compound, space group, functional, electronic heat capacity coefficient [mJ/(mol K²)], measured
Cr, Fm-3m, PBEsol+DMFT, 6.119, "Cr (bcc, Im-3m): Sommerfeld coefficient = 1.4 mJ/(mol K²)"